Calculated properties

| compound | symmetry | theory | VB1–VB2 splitting [eV] |
|---|---|---|---|
| Li2PbGeS4 | I-42m | r2SCAN meta-GGA | 0.20 |
| Na2Ga2O2SeS | Pm | r2SCAN meta-GGA | 0.16 |
| Ga4SnTe7 | Pmn21 | r2SCAN+rVV10 | 0.00 |
| La4Ti3O8S4 | C2 | r2SCAN meta-GGA | 0.00 |
| KPmO2 | R-3m | r2SCAN meta-GGA | 0.00 |
| Lu2SiO5 | P21/c | r2SCAN meta-GGA | 0.00 |
| Ta2W2O11 | R-3m | r2SCAN+rVV10 | 0.01 |
| Ta2Pd3S8 | Pbam | r2SCAN meta-GGA | 0.00 |
| Na3Sc2SbS6 | C2/m | r2SCAN meta-GGA | 0.86 |
| Li5TlO4 | P42/nmc | r2SCAN meta-GGA | 0.00 |
| K2NaAlF6 | Fm-3m | r2SCAN meta-GGA | 0.00 |
| Rb6AuH2Cl3 | C2/m | r2SCAN+rVV10 | 0.00 |
| MgBr2 | R-3m | r2SCAN+rVV10 | 0.07 |
| AgInTeSe | I2_12_12_1 | r2SCAN+rVV10 | 0.01 |
| Ag2SnSeS2 | Cmc2_1 | r2SCAN+rVV10 | 0.00 |
| Ca5Al2P6 | Pbam | r2SCAN meta-GGA | 0.00 |